First-principles data

Q: What does DFT-PBEsol give for MnTiW₂ in P4/nmm (+2.4% biaxial strain parallel to (001)) (remark: doubtful: two programs disagree under PBEsol)?
A: The absorption index k at 589 nm is 3.926.

Q: What does DFT-r2SCAN give for Co₄CuW in F4̄3m (remark: doubtful: two programs disagree under PBEsol)?
A: The absorption index k at 589 nm is 4.419 and the absorption index k at 193 nm is 2.143.

Q: What does DFT-PBEsol give for C₃HfTa₂V in Cm (remark: doubtful: two programs disagree under PBEsol)?
A: The absorption index k at 589 nm is 2.966 and the absorption index k at 193 nm is 2.221.

Task: estimate the DFT-PBEsol result for CrFeIr₂ in P2/m (remark: doubtful).
Answer: absorption index k at 589 nm 5.159 and absorption index k at 193 nm 2.521

Q: What does DFT-PBEsol give for Cd₂SSn₂Te₃ in P4mm (remark: doubtful)?
A: The absorption index k at 589 nm is 3.511.

Q: What does DFT-PBEsol give for Fe2Ge8As3P5 in P1 (remark: doubtful)?
A: The absorption index k at 589 nm is 1.881.

Task: estimate the DFT-r2SCAN result for TaNbCo8Cu2 in P-4m2 (1 + 1 superlattice) (remark: doubtful: two programs disagree under PBEsol).
Answer: absorption index k at 589 nm 3.692 and absorption index k at 193 nm 2.269